With PET-MAD-S 1.6 (machine-learned potential), we obtain for InTiPt6 (P4/mmm) a cell volume of 125.4 Å³ and a number of atoms in the cell of 8. With DFT-PBEsol, we obtain for InPd2 (Pnma) a unit-cell volume (12 atoms) of 194.1 Å³ and a volume per atom of 16.17 Å³.